DFT results

At the r2SCAN meta-GGA level, a zinc atom occupying an aluminum lattice site (ZnAl) in C11b AlCr2 (I4/mmm, no. 139) (sublattice concentration 1/9) shows a unit-cell edge length a of 2.931 Å, a unit cell dimension c of 8.621 Å, an average bond length at the dopant site (14 nearest neighbors) of 2.722 Å and a relative change in mean atomic volume of -0.042 %.
At the r2SCAN meta-GGA level, a (12-1)-oriented surface of ordered LaSe1.75S0.25 (P1, no. 1) (remark: may be polar) shows a surface energy γ of 0.6 J m-2.
According to r2SCAN meta-GGA, Y3AuIn3 (C2/m) has a ⟨V_Bader⟩(Y) of 18.2 Å3, a ⟨V_Bader⟩(Au) of 30.3 Å3 and a ⟨V_Bader⟩(In) of 32.5 Å3.
According to r2SCAN meta-GGA, HoInO3 (Pnma) has a crystallographic density Dx of 8.50 g/cm³ and an energy relative to competing phases of 49 meV/atom.
At the r2SCAN+rVV10 level, the (100) surface of Ba2PdAs2 (C2/m) (ending in Ba over As) shows a direction-averaged surface stress (tensile positive) of 0.3 N/m.
According to r2SCAN meta-GGA, Rb2CaCd2O4 (C2/m) has a minimum Cd–O interatomic distance of 2.08 Å, a minimum Ca–O interatomic distance of 2.44 Å and a minimum Rb–O interatomic distance of 2.76 Å.
According to HSE06+BSE, C5H11NO5 (Cc, no. 9) has an exciton binding energy (lowest direct state) of 4.110 eV, an energy of the first bright exciton of 5.603 eV and an index of refraction n at a wavelength of 589 nm accounting for electron-hole attraction of 1.640.
According to r2SCAN+rVV10, Bi2PtSr4 (I-42d, no. 122) has a crystallographic density Dx of 6.73 g/cm³, an energy relative to competing phases of 77 meV/atom and a cohesive energy of 3.69 eV/atom.
At the DFT (PBEsol) level, Ca4O5Zn (I4, no. 79) ((001) biaxial strain, ε = +0.5%) shows a cell volume per atom of 13 Å^3/atom.
According to r2SCAN meta-GGA, Ge2SnY2 (Cmmm, no. 65) has a 4d-projected local density of states at the Fermi level per eV per yttrium atom of 0.54, a 5s-projected local density of states at the Fermi level per eV per tin atom of 0.081, a 5p-projected local density of states at the Fermi level per eV per tin atom of 0.52, a 4s-projected local density of states at the Fermi level per eV per germanium atom of 0.042 and a 4p-projected local density of states at the Fermi level per eV per germanium atom of 0.21.
At the r2SCAN meta-GGA level, a (100)-oriented surface of AlGaO3 (Pna2_1, no. 33) (top layer 2 O (out of Ga2Al2O3), then Ga2Al2O (out of Ga2Al2O3) and 6 O) shows a height of occupied surface states above the valence-band maximum (VBM) of 0.40 eV, a lowest empty surface level below the bottom of the conduction band of 0.47 eV and a direction-averaged surface stress (tensile positive) of 2.8 N/m.
According to r2SCAN+rVV10, NaPbBiS3 (P21/m) has a distance to the convex hull of 12 meV/atom, a cohesive energy of 3.48 eV/atom, a crystallographic density Dx of 6.04 g/cm³ and a formation energy E_f calculated with spin–orbit coupling (SOC) of -0.711 eV/atom.
At the r2SCAN meta-GGA level, CuLa2S4 (P2_1/m, no. 11) shows an electron occupation of the 5d subshell per lanthanum atom of 1.8, an electron occupation of the 4f subshell per lanthanum atom of 0.2, a mean energy of the filled lanthanum 4f states measured from the Fermi level of -2.21 eV, an electron occupation of the 3d subshell per copper atom of 9.6, a mean energy of the filled copper 3d states measured from the Fermi level of -2.80 eV and an electron occupation of the 3p subshell per sulfur atom of 4.6.
According to r2SCAN+rVV10, K3S3SbSe (R3c, no. 161) (300 K) has a phonon thermal conductivity of 0.41 W/(m·K), a κL (isotopically pure) of 0.42 W/(m·K), a lattice thermal conductivity κL for 100 nm grains of 0.40 W/(m·K), a phonon thermal diffusivity Dph of 0.31 mm²/s, a constant-volume volumetric heat capacity ρc_v of 1.34 MJ/(m³ K) and an anharmonic linewidth/frequency (heat-capacity-weighted, %) of 6.0.
According to r2SCAN+rVV10, C17H18O3 (P-1, no. 2) has a minimum C–H interatomic distance of 1.08 Å, a minimum C–O interatomic distance of 1.21 Å and a C–C nearest-neighbor distance of 1.33 Å.
At the DFT (PBEsol) level, Bi2BrS4Tm (P4/mmm, no. 123) (remark: doubtful: the cell is unstable against strain in DFT) shows a C11 of 75.22 GPa, a C12 of 67.10 GPa, a C13 of 23.30 GPa, a C33 of 64.92 GPa and a C44 of -33.99 GPa.
At the r2SCAN meta-GGA level, LaRuIrGa2 (I-4m2) shows a unit-cell edge length a of 4.410 Å, a unit cell dimension c of 9.682 Å, a crystallographic density Dx of 10.08 g/cm³ and an average nearest-neighbor distance of 2.632 Å.
According to r2SCAN meta-GGA, In3Sn (Fm-3m) has an interband ε2 at 3 eV of 4.2 and an interband ε2 at 5 eV of 0.84.
At the r2SCAN meta-GGA level, AgBaCu2 (R-3m, no. 166) shows a main component Vzz of the EFG tensor at Ba of -9.90 ×10²¹ V/m², a Ba-site field-gradient asymmetry parameter of 0.00, a modulus of the barium nuclear quadrupole coupling e²Qq/h of 56.5 MHz, a frequency of the uppermost Ba NQR line of 28.3 MHz, a main component Vzz of the EFG tensor at Cu of 6.49 ×10²¹ V/m² and a Cu-site field-gradient asymmetry parameter of 0.00.
According to r2SCAN with HSE06 band edges, Ag on Sb's site in alpha-AgSbS2 (C2/c) (in the growth that favours it most) (remark: further charges may be stable) has a ΔHf (EF = E_VBM + Eg/2) of 0.64 eV.
At the r2SCAN with HSE06 band edges level, a strontium atom occupying a silver lattice site (SrAg) in Ag2MgSSe3Si (Cm, no. 8) (optimal growth conditions for forming the defect) shows a defect formation energy ΔHD,q (q = +1, EF = EV) of 0.57 eV, a defect formation energy ΔHD,q (q = 0, EF = EV) of 2.43 eV and a defect formation energy ΔHD,q (q = -1, EF = EV) of 4.66 eV.
According to PET-OMAD-S (machine-learned potential), indium sesquioxide (C2/m, no. 12) (uniaxial [100] strain of +3%) has a wavenumber of the lowest-lying optical phonon at the Brillouin zone centre (negative if imaginary) of 27.82 1/cm.
According to r2SCAN+rVV10, caesium hexachloroplumbate(IV) (Fm-3m, no. 225) has a distance to the convex hull of 0.0 meV/atom, a cohesive energy of 3.08 eV/atom, a crystallographic density Dx of 4.09 g/cm³ and a formation energy E_f calculated with spin–orbit coupling (SOC) of -1.665 eV/atom.
According to r2SCAN meta-GGA, YNiRuSi2 (I-4m2) has an optical dielectric constant (real part, 633 nm) of -5.7 and an imaginary part of the relative permittivity at 633 nm of 18.
At the PET-MAD-S 1.6 (machine-learned potential) level, V4Pt (R-3m) shows an enthalpy of formation of -0.3 eV/atom.
At the r2SCAN meta-GGA level, B4CeIr4 (P4_2/n, no. 86) shows a computed E_gap of 0.0 eV.
According to HSE06 with r2SCAN's spin-orbit shift, a vertical SnS/GeBi2Te4 heterostructure of monolayers has a computed energy gap of SnS of 2.13 eV.
According to r2SCAN+U, MnHfF6 (Fm-3m) has a first-order pressure coefficient of the electronic gap of -93.1 meV/GPa, a computed volumetric deformation potential of the energy gap of 7.28 eV, a computed V(∂Eg^dir/∂V) of 7.10 eV, a log-log slope of magnetic moment versus volume of 0.02 and a bulk modulus of 78.2 GPa.
At the HSE06 hybrid DFT level, N3PSi (P2_1, no. 4) shows a computed E_gap of 5.8 eV.
At the r2SCAN meta-GGA level, the (10-11) surface of Ir3S8 (R-3) shows a r2SCAN energy change on adsorption of CH4 without dissociation of -0.11 eV.
At the HSE06 hybrid DFT level, BiNa2Se4Y (P2/m, no. 10) shows a cell volume per atom of 26 Å^3/atom.
At the DFT-LDA level, CrCu3 (I4/mmm, no. 139) (at the lattice parameters of CrAu3) shows a net spin moment of 0.0 Bohr magnetons per atom.